DFT results

Crystal, Symmetry, Case, Functional, Remark, Result
Ba2Sb2Te5, Pnnm, -, r2SCAN+rVV10, -, "calculated smallest direct band-gap energy Eg,dir 0.78 eV"
CoIr4(110) surface, I4/m, 8.4 Å thick film, DFT (PBEsol), -, mean NN distance 2.545 Å; film thickness t from the outermost nuclear positions 7.193 Å; shortest interatomic contact 2.518 Å
NbDySr2O6, P21/c, -, r2SCAN meta-GGA, -, ΔEf -3.40 eV/atom
CuEuSeF, P4/nmm, -, r2SCAN+U, -, mean local plus induced spin moment per Eu atom 6.99 μB
In2Ir3Mg, P4/mmm, -, r2SCAN meta-GGA, -, unscreened plasma energy of the conduction electrons 5.46 eV; smallest eigenvalue of the unscreened plasma frequency tensor 5.11 eV; energy of the lowest-lying plasmon 17.70 eV; −Re(ε)/Im(ε) at a wavelength of 633 nm 0.10; opaque-surface solar absorptance α_sol 43 %; visible light transmittance of a 10 nm film 28 %
Co2MgGe2, I4/mmm, -, r2SCAN meta-GGA, -, "resistivity × MFP, worst axis 17.3 ×10⁻¹⁶ Ω m²"
Sn2CuNiLa, P4/nmm, -, r2SCAN meta-GGA, -, interband imaginary permittivity ε″ at 3 eV 11; interband imaginary permittivity ε″ at 5 eV 8.6
"melt-quenched amorphous C53H47 (at.%, ρ = 1.506 g/cm³)", -, -, r2SCAN+rVV10, a learned potential made the glass, "cv (harmonic, 100 K) 0.330 J/g·K; cv (harmonic, 150 K) 0.529 J/g·K; cv (harmonic, 200 K) 0.723 J/g·K; cv (harmonic, 250 K) 0.921 J/g·K; cv (harmonic, 300 K) 1.12 J/g·K; cv (harmonic, 400 K) 1.50 J/g·K"
Au3Ba4Ge, Pmm2, -, r2SCAN meta-GGA, -, modulus of rigidity (G) 14.0 GPa; E 36.9 GPa; ν 0.32; D_calc 7.48 g/cm³; modulus of hydrostatic compression 33.9 GPa; universal anisotropy 0.08
HfTiO4, P2/c, holes, HSE06 with spin–orbit coupling, -, largest ratio of power factor to scattering time at room temperature 14 ×10¹⁰ W/(m K² s); largest ratio of power factor to scattering time at 600 K 40 ×10¹⁰ W/(m K² s); largest ratio of power factor to scattering time at 900 K 56 ×10¹⁰ W/(m K² s)
P6322 Ni3N(10-11) on I4/mcm RbN3(112), -, -, r2SCAN+rVV10 with HSE06 band edges, this method failed a lab check: a barrier's change between two metals on one substrate, Ec − EF at the interface 2.86 eV; EF − Ev at the interface 2.70 eV
Sc3Zr2Ag, P4/mmm, -, r2SCAN meta-GGA, -, average atomic basin volume of scandium from Bader analysis 14.2 Å³; average atomic basin volume of zirconium from Bader analysis 32.3 Å³; average atomic basin volume of silver from Bader analysis 27.6 Å³
CrZn3O6, R3, -, OFR2, -, E_onset (α = 10 μm⁻¹) 1.196 eV; power reflection coefficient at 589 nm 33.46 %; index of refraction at 589 nm 3.025; extinction coefficient k at 589 nm 1.408; index of refraction at 193 nm 1.537; extinction coefficient k at 193 nm 1.039
InLaGeS4, P21, -, r2SCAN+rVV10, -, stiffness matrix element C44 10.6 GPa; stiffness matrix element C55 16.7 GPa; stiffness matrix element C66 13.7 GPa; stiffness matrix element C15 -11.7 GPa; stiffness matrix element C25 0.4 GPa; stiffness matrix element C35 3.2 GPa
Co4Cu3Ge2, P-3m1, -, DFT (PBEsol), -, lowest ω_opt(Γ) (< 0 if imaginary) 96.76 cm-1
GaGeO3, P-31m, -, HSE06 hybrid DFT, -, "calculated smallest direct band-gap energy Eg,dir 3.86 eV; calculated band-gap energy (incl. SOC) 3.86 eV"